Computed values

We ran r²SCAN on Sc4GaTe2Se (P2/m) and found that its spectral reflectance R(λ) at 450 nm is 34 %, its spectral reflectance R(λ) at 550 nm is 34 %, its spectral reflectance R(λ) at 633 nm is 38 % and its spectral reflectance R(λ) at 650 nm is 38 %.
We ran r²SCAN on Hg3Zn2Be5Te10 (I-42d) and found that its elastic shear modulus is 27 GPa and its elastic modulus is 70 GPa.
We ran PBEsol+DMFT at 600 K with a fixed double counting on V2Cr2C3 (C2/m) and found that its relative DMFT spectral weight of the magnetic ions at the poorer gap edge (taken as 0 for no gap or a gap set by a wide band) is 0.00 %.
When a vacancy on the Cu sublattice in CuC2N3 (Cmcm) (in equilibrium with the phases into which the crystal would decompose) is calculated with r2SCAN+rVV10 with HSE06 band edges, the formation energy in the 0 charge state with the Fermi level at the valence band maximum is 1.44 eV and the formation energy in the -1 charge state with the Fermi level at the valence band maximum is 2.83 eV.
When NbPd (P4/nmm) is calculated with r²SCAN, the electronic density of states near the Fermi level (within about 0.2 eV) is 0.751 states/eV per atom and the Fermi velocity averaged over the Fermi surface is 3.777 10⁵ m/s.
When P4_12_12 tellurium dioxide (110)/P-3m1 SrMg2As2(0001) is calculated with r2SCAN+rVV10, the work of interfacial separation is 1.35 J/m^2, the smallest cross-interface atomic separation is 1.90 angstrom and the interface dipole (ID) is -0.11 eV.
We ran r²SCAN on W3MoO12 (Pmm2) and found that its largest Mo–ligand distance in the first coordination shell is 1.894 angstrom.
When BiRhTiO6 (P312) is calculated with r²SCAN, the one-dimensional r.m.s. amplitude of vibration of bismuth atoms at 0 K is 0.029 angstrom, the one-dimensional r.m.s. amplitude of vibration of rhodium atoms at 0 K is 0.031 angstrom, the one-dimensional r.m.s. amplitude of vibration of titanium atoms at 0 K is 0.044 angstrom and the one-dimensional r.m.s. amplitude of vibration of oxygen atoms at 0 K is 0.056 angstrom.
When CaCrO3 (C2/c) is calculated with HSE, the calculated band gap Eg is 1.84 eV.
We ran r2SCAN+rVV10 on WMo3Se2S6 (P3m1) and found that its distance to the convex hull is 10 meV/atom, its cohesion energy is 5.09 eV atom⁻¹, its density ρ is 6.09 g cm⁻³ and its formation energy with SOC is -0.896 eV atom⁻¹.
We ran r²SCAN on VFeB (Pmma) and found that its V 3d contribution to N(EF) in states per eV per V atom is 0.86, its Fe 3d contribution to N(EF) in states per eV per Fe atom is 0.65 and its B 2p contribution to N(EF) in states per eV per B atom is 0.091.
When La2CuScS5 (Cmc2_1) is calculated with r²SCAN, the effective mass of electrons is 1.40 m_e.
When BiSbO2Se (Cmmm) (-1.5% biaxial strain in the (001) plane) is calculated with GGA-PBEsol, the E_strained − E_unstrained is 4.859 meV/atom and the half-trace of the in-plane stress tensor (compression negative) is -2.970 GPa.
We ran mBEEF on TiSnO4 (I-4m2) (+4.5% biaxial strain in the (001) plane, other dimensions held) and found that its E_strained − E_unstrained is 54.35 meV/atom and its half-trace of the in-plane stress tensor (compression negative) is 14.50 GPa.
We ran r²SCAN on a (021)-oriented surface of YMg11Pd (C2/m) (terminated by a half-occupied layer of Mg over Mg and Mg3Pd) and found that its work function Φ is 3.75 eV.
When Sr2Ir5Ga4 (Fmmm) is calculated with r²SCAN, the Re εr at 633 nm wavelength is -5.9 and the ε2 at 633 nm is 12.
We ran HSE on AgMg2AlTe4 (I-42m) and found that its formation energy is -0.77 eV atom⁻¹.
When La8CuZn2 (C2/m) is calculated with r²SCAN, the mean La Bader volume is 30.5 Å³, the mean Cu Bader volume is 28.8 Å³ and the mean Zn Bader volume is 30.5 Å³.
When Pd8AuBi2 (Imm2) is calculated with r²SCAN, the ε″ (interband, 0.5 eV) is 113, the ε″ (interband, 0.75 eV) is 64, the ε″ (interband, 1 eV) is 42, the ε″ (interband, 1.25 eV) is 32, the ε″ (interband, 1.5 eV) is 26 and the ε″ (interband, 2 eV) is 20.
When GdScSi (I4/mmm) is calculated with r²SCAN, the main component Vzz of the EFG tensor at Gd is -4.34 ×10²¹ V/m², the asymmetry parameter of the electric field gradient at Gd is 0.00, the absolute value of the nuclear quadrupole coupling constant of gadolinium is 133 MHz, the position of the highest-frequency peak in the gadolinium NQR spectrum is 66.6 MHz, the main component Vzz of the EFG tensor at Sc is 2.11 ×10²¹ V/m² and the asymmetry parameter of the electric field gradient at Sc is 0.91.
We ran r²SCAN on Ca3Au9Al2 (Immm) and found that its unscreened Drude plasma energy is 4.93 eV, its lowest of the three principal unscreened plasma energies is 4.28 eV, its plasmonic quality factor −ε1/ε2 at 633 nm is 0.83, its solar-weighted absorptance of an optically thick sample is 29 %, its light transmittance τv of a 10 nm layer is 32 % and its width of the hyperbolic frequency range is 0.00 eV.
We ran HSE on Mg2Sc2Co (I4/mmm) and found that its electronic density of states near the Fermi level (within about 0.2 eV) is 0.265 states/eV per atom, its spin polarisation near the Fermi level is 47.37 % and its largest on-site spin moment is 1.719 μ_B.
When GeNbS2 (P63/mmc) is calculated with HSE, the calculated band gap Eg is 0.00 eV.
We ran r2SCAN+U on Mn2ScWO6 (P1) and found that its largest atom-resolved magnetic moment is 4.12 μ_B, its net magnetization is 0.00 T and its energy by which FM order is favored over the best competing order is -19 meV per magnetic atom.
When Sr4As (Pm-3m) is calculated with r2SCAN+rVV10, the formation energy is -0.57 eV atom⁻¹.
We ran r2SCAN+rVV10 on 1T-Ta2CS2 (P-3m1) and found that its formation energy is -1.08 eV atom⁻¹.
When ScAl3C3 (P6_3/mmc) is calculated with HSE (remark: without LO-TO splitting), the maximum zone-center phonon frequency (no LO-TO splitting) is 841 1/cm.
We ran r2SCAN with HSE06 band edges on a substitutional Mg impurity at the Cu site in Cu2SiSeS2 (Imm2) (in the growth that favours it most) and found that its E_form (EF at midgap) is 0.93 eV.
When YHfN2 (R-3m) is calculated with r²SCAN, the wavelength of the dip in reflectivity is 460 nm and the minimum reflectance of the dip is 1 %.
When the H interstitial in Ba2SrAs4 (Fdd2) is calculated with r2SCAN+rVV10 with HSE06 band edges (remark: further charges may be stable), the (+/-) charge transition level above the VBM is 0.74 eV and the (+/-) charge transition level below the CBM is 0.44 eV.
We ran vdW-DF-C09 on I2Br (C2) and found that its lowest optical phonon frequency at Γ (imaginary shown as negative) is 32.97 1/cm.
When Ag3GeS4 (I-42m) is calculated with r²SCAN, the main component Vzz of the EFG tensor at Ge is 0.06 ×10²¹ V/m², the asymmetry parameter of the electric field gradient at Ge is 0.00, the absolute value of the nuclear quadrupole coupling constant of germanium is 0.308 MHz, the position of the highest-frequency peak in the germanium NQR spectrum is 0.051 MHz, the main component Vzz of the EFG tensor at S is 11.8 ×10²¹ V/m² and the asymmetry parameter of the electric field gradient at S is 0.04.